Q: What does GW (G0W0@r2SCAN) give for silicon dicarbodiimide (Pn-3m)?
A: The calculated least direct gap is 6.99 eV, the quasiparticle weight at valence top is 0.79 and the quasiparticle weight at conduction bottom is 0.88.

Q: What does HSE give for In2UMoO8 (Cmmm)?
A: The calculated least direct gap is 1.28 eV.

Task: estimate the HSE06, corrected for spin-orbit coupling result for Cs2Hg6S7 (P42nm).
Answer: calculated least direct gap 1.40 eV
Experimentally, it has a band gap of 1.61 eV.

Task: estimate the HSE result for BaMg5Sb4 (P-3m1).
Answer: calculated least direct gap 1.71 eV, calculated band gap with spin-orbit coupling 0.64 eV and calculated least direct gap with spin-orbit coupling 1.54 eV

Q: What does HSE give for LuRhO3 perovskite?
A: The calculated least direct gap is 2.79 eV.
Experiment gives it a band gap of 2.2 eV (perovskite, approximate value).

Task: estimate the HSE result for CsK2SbF6 (R3).
Answer: calculated least direct gap 5.80 eV, calculated band gap with spin-orbit coupling 5.78 eV and calculated least direct gap with spin-orbit coupling 5.78 eV

Task: estimate the HSE result for monoclinic silicon diphosphate.
Answer: calculated least direct gap 8.46 eV and calculated band gap with spin-orbit coupling 8.25 eV

Q: What does HSE give for BaNi(SeO4)2 (R-3)?
A: The calculated least direct gap is 5.44 eV.

Task: estimate the HSE result for silver yttrium double molybdate (C2/m).
Answer: calculated least direct gap 3.68 eV and calculated band gap with spin-orbit coupling 3.64 eV

Task: estimate the r²SCAN result for LiTlZnF4 (P21/m).
Answer: calculated least direct gap 4.47 eV and calculated band gap with spin-orbit coupling 4.28 eV

Q: What does HSE give for NaTcO(AsO4) (C2/c)?
A: The calculated least direct gap is 2.66 eV, the density is 4.65 g/cm³ and the energy above competing phases is -22 meV/atom.

Q: What does HSE give for CuAg2Ge2Si3P6 (I-42m)?
A: The calculated least direct gap is 0.88 eV.